compound, symmetry, functional, result
BSi2As, I-42d, SOGGA, shear modulus (Hill average) 81.66 GPa; Young's modulus (Hill average) 198.0 GPa; elastic constant C11 198.4 GPa; elastic constant C12 71.98 GPa; elastic constant C13 74.80 GPa; elastic constant C33 191.7 GPa
Co₂Ni₂IrAl₅, "P2/m, monoclinic", SevenNet-l3i5 (machine-learned potential), shear modulus (Hill average) 61.88 GPa; Young's modulus (Hill average) 166.9 GPa; Poisson's ratio (Hill average) 0.349; longitudinal speed of sound in a polycrystal 5.922 km/s; transverse speed of sound in a polycrystal 2.852 km/s; elastic Debye temperature 413.8 K
Ag2HgGeTe4, I-42m, PET-OMat-S (machine-learned potential), shear modulus (Hill average) 12.58 GPa; Young's modulus (Hill average) 33.93 GPa; elastic constant C11 46.81 GPa; elastic constant C12 32.17 GPa; elastic constant C13 32.92 GPa; elastic constant C33 46.64 GPa